DFT results

r2SCAN+U gives TlU2O6 [Imma, orthorhombic] an energy above hull of 56 meV/atom and a density of 7.29 g/cm³.
r2SCAN+rVV10 gives GaAlP2S8 [P222, orthorhombic] an energy above hull of 38 meV/atom, a cohesive energy of 3.77 eV/atom and a density of 2.28 g/cm³.
r2SCAN+rVV10 predicts that K6OS2 [P21/c] has an energy above hull of 61 meV/atom, a cohesive energy of 2.81 eV/atom and a density of 1.97 g/cm³.
r2SCAN+rVV10 gives COSCl2 [P21/c] an energy above hull of 98 meV/atom, a cohesive energy of 3.76 eV/atom and a density of 2.09 g/cm³.
r2SCAN+U gives Ba2V(BO3)2 [C2/m, monoclinic] an energy above hull of 0.0 meV/atom and a density of 5.24 g/cm³.
r2SCAN predicts that Na4Pm3SmS8 [R-3m] has an energy above hull of 0.0 meV/atom and a density of 4.04 g/cm³.
r2SCAN predicts that full-Heusler Ru2TiSi has an energy above hull of 0.0 meV/atom, a cohesive energy of 6.45 eV/atom and a density of 8.72 g/cm³.
r2SCAN+rVV10 predicts that K2BaCeBr8 [Pmmm, orthorhombic] has an energy above hull of 77 meV/atom, a cohesive energy of 3.68 eV/atom and a density of 3.98 g/cm³.
r2SCAN+rVV10 predicts that Sc2CF2 [R-3m, rhombohedral] has an energy above hull of 21 meV/atom, a cohesive energy of 6.29 eV/atom and a density of 3.58 g/cm³.
r2SCAN gives Ce2OS2 [Pnma, orthorhombic] an energy above hull of 0.0 meV/atom, a cohesive energy of 6.25 eV/atom and a density of 5.31 g/cm³.
r2SCAN+rVV10 gives GeSbSe2I [C2/m, monoclinic] an energy above hull of 55 meV/atom, a cohesive energy of 3.00 eV/atom, a density of 5.62 g/cm³ and a formation energy with spin-orbit coupling of -0.253 eV/atom.
As measured, LiF (Fm-3m) has a cohesive energy of 854.33 kJ/mol (standard enthalpy of atomisation at 298 K) and a density of 2.635 g/cm³ (cubic, 293 K). r2SCAN predicts that LiF has an energy above hull of 0.0 meV/atom, a cohesive energy of 4.40 eV/atom and a density of 2.71 g/cm³.